Simulation summary

DFT (r2SCAN) run on amorphous HfO2–largely disordered Zn3Al interface, interfacial oxygen 4.5 nm⁻² (remark: a learned potential made the glass; this method failed its lab check) finished: effective work function = 4.056 eV
DFT (r2SCAN) run on amorphous HfO2–crystalline TiAlN2 interface, interfacial oxygen 2 nm⁻² (remark: a learned potential made the glass; this method failed its lab check) finished: effective work function = 3.952 eV
DFT (r2SCAN) run on Re3Ta on amorphous SiO2 (remark: a learned potential made the glass) finished: effective work function = 4.251 eV, work function of the parted electrode = 4.148 eV
DFT (r2SCAN) run on amorphous Al2O3–Zr3Ti interface (remark: a learned potential made the glass; this method failed a lab check: effective work function on HfO₂) finished: effective work function = 3.69 eV
DFT (r2SCAN) run on amorphous SiO2–NiPt interface (remark: a learned potential made the glass) finished: effective work function = 4.743 eV, work function of the parted electrode = 4.973 eV, unrelaxed work of separation = 0.541 J/m²
DFT (r2SCAN) run on amorphous ZrO2–crystalline Nb interface, interfacial oxygen 7 nm⁻² (remark: a learned potential made the glass; this method failed its lab check) finished: effective work function = 3.871 eV
DFT (r2SCAN) run on crystalline W3MoC4 on amorphous Al2O3 with 7 O/nm² between them (remark: a learned potential made the glass; this method failed its lab check) finished: effective work function = 4.507 eV
DFT (r2SCAN) run on amorphous HfO2–Sr3Nb interface (remark: a learned potential made the glass; this method failed a lab check: effective work function on HfO₂) finished: effective work function = 3.253 eV
DFT (r2SCAN) run on largely disordered Ba3Al on amorphous HfSiO4 with 4.5 O/nm² between them (remark: a learned potential made the glass; this method failed its lab check) finished: effective work function = 3.500 eV
DFT (r2SCAN) run on amorphous Al2O3–crystalline W3TaC4 interface, interfacial oxygen 7 nm⁻² (remark: a learned potential made the glass; this method failed its lab check) finished: effective work function = 4.673 eV
DFT (r2SCAN) run on amorphous ZrO2–Nb3W interface (remark: a learned potential made the glass; this method failed a lab check: effective work function on HfO₂) finished: effective work function = 3.937 eV
DFT (r2SCAN) run on amorphous HfSiO4–crystalline MoZrN2 interface, interfacial oxygen 2 nm⁻² (remark: a learned potential made the glass; this method failed its lab check) finished: effective work function = 4.634 eV
DFT (r2SCAN) run on crystalline MoW on amorphous Al2O3 (remark: a learned potential made the glass; this method failed its lab check) finished: effective work function = 4.133 eV